Simulation summary

crystal, space group, functional, result
BaPdSn4, Cmcm, r2SCAN, cell volume 644.6 Å³; number of atoms in the cell 24
LuSc5N6, P-3m1, HSE12s+SOC, cell volume (Z = 1) 139.3 Å³
In2Ga2BAs5, I-4m2, PBEsol, cell volume (Z = 2) 453.5 Å³
Sn2GeSi, "P3m1, trigonal", HSE06, cell volume 223.5 Å³; number of formula units Z 2
K2Mg2SbBi, "P4mm, tetragonal", PBEsol+D3, cell volume (6 atoms) 187.6 Å³
La5CoAu2, "Pbam, orthorhombic", r2SCAN, cell volume (Z = 2) 465.8 Å³
perovskite LaInO3, -, revPBE, cell volume 295.0 Å³; number of atoms in the cell 20; volume per atom 14.75 Å³
RbCuZrS3, "Cmcm, orthorhombic", BEEF-vdW, cell volume (Z = 4) 563.5 Å³; volume per atom 23.48 Å³